Compound; Symmetry; System; Method; Result
W10O29; P2/m; +3.6% shear strain between [001] and [010]; HISS; "density of states within about 0.4 eV of the Fermi level 0.082 states/eV per atom; shear stress 2.467 GPa"
Ba6PtSb2; P31m; -; HSE; density of states within about 0.4 eV of the Fermi level 0.737 states/eV per atom
Ti5C4N; R-3m; -; GGA-PBEsol; density of states within about 0.4 eV of the Fermi level 0.224 states/eV per atom
SrGaSi; P-6m2; Al substituting for Ga, 1 in 8; GGA-PBEsol; density of states within about 0.4 eV of the Fermi level 0.369 states/eV per atom